Simulation summary

According to r²SCAN+rVV10, RhBi4 (P4/nbm) has a L* value of 81, a CIE a* of 1, a b* (CIELAB color) of -1 and a CIELAB chroma C* of 2.